Ir2NiCuAl4 (space group No. 65), uniaxially strained by +1.2% along [010]
functional: DFT-PBEsol
longest distance from Al to its first shell of neighbours: 3.088 Å
mean transverse strain: -0.440 %

Zn6GaAl3O12 (space group No. 8), uniaxially strained by +1% along [001]
functional: DFT-PBE
longest distance from Al to its first shell of neighbours: 2.072 Å
mean transverse strain: -0.364 %